First-principles data

According to r2SCAN, MnAg3Au4 in I4/mmm, no. 139 has a reflectance at 450 nm of 50 %, a reflectance at 550 nm of 67 %, a reflectance at 633 nm of 78 % and a reflectance at 650 nm of 79 %.

At the HSE06 level, molybdenum ditelluride (MoTe2) in C2/m, no. 12 shows a density of states N(E) averaged over approximately EF ± 0.2 eV of 0.136 states/eV per atom.

At the r2SCAN level, platinum tetrafluoride (PtF4) in Fdd2, no. 43 (T = 600 K) shows a 100 × F_cubic/F_harmonic at classical thermal displacements of 24, a percent of heat-carrying phonon scattering due to four-phonon processes of 23 and a percentage contribution of tunneling to thermal conductivity of 16.

At the PBEsol+SOC level, the Hf2IrCo2 (100) surface in P4/mbm, no. 127 (9.9 Å thick film) (remark: doubtful: the run may have ended in a false, metastable or unconverged electronic or spin state) shows a total magnetic moment per atom of 0.00 μB/atom.